DFT results

PBE+D3(BJ) predicts that an ultrathin sheet of ordered W0.5Mo0.5Se2 (C2/m, no. 12) (2 ML) has a cleavage energy of 0.58 J/m².